{"compound": "C₈H₁₂ClN₃O₃S", "space_group": "#4", "method": "r²SCAN+rVV10", "average C Bader charge [e]": 0.67, "average H Bader charge [e]": 0.24, "average O Bader charge [e]": -1.18, "average N Bader charge [e]": -1.32, "average S Bader charge [e]": 0.03, "average Cl Bader charge [e]": -0.78}
{"compound": "MgRh₂IrO₆", "space_group": "#146", "method": "r²SCAN shifted to the HSE06 gap", "ordinary refractive index at 589 nm": 3.20, "n (E ∥ c, λ = 589 nm)": 2.65}
{"compound": "SnGeSi", "space_group": "#12", "system": "biaxially strained by -2.4% in the (100) plane", "method": "DFT (PBEsol)", "D(E) averaged from about 0.2 eV below to about 0.2 eV above EF [states/eV per atom]": 0.059, "energy difference ΔE with respect to the unstrained lattice [meV/atom]": 12.71, "average in-plane normal stress (+ tensile, − compressive) [GPa]": -3.360}
{"compound": "Na₂InGaH₄", "space_group": "#38", "system": "uniaxial strain ∥ [001]: +2.4%", "method": "SOGGA11", "remark": "doubtful: the k-mesh, or the interpolation on it, may be too coarse", "orientationally averaged electronic relative permittivity εr,∞": 7.563}